Q: What does rVV10 give for Ag2Te4W (space group I-42m)?
A: The calculated minimum direct band gap is 0.727 eV.

Q: What does r2SCAN give for F4K2O2Pu (space group C2/m)?
A: The electron effective mass is 44.00 m_e.